rVV10 predicts that Cu$_2$SnCl$_6$ in R3, No. 146 (-1.5% biaxial strain in the (0001) plane) (remark: without LO-TO splitting) has a top zone-centre optical mode of 279 cm⁻¹.
PBEsol+DMFT gives WVS3Se in R3m, No. 160 a largest local d moment surviving at long times in the paramagnet of 0.500 μ_B, an instantaneous d-shell moment (maximum over sites) of 1.841 μ_B and a mass enhancement m*/m of 1.470.
r²SCAN gives TiGaAl$_2$ in P4/mmm, No. 123 an average Bader charge of Ti of 0.93 e, an average Bader charge of Ga of -1.25 e and an average Bader charge of Al of 0.16 e.
GGA-PBEsol predicts that CdSbP in I2$_1$2$_1$2$_1$, No. 24 has a bulk elastic modulus of 40 GPa.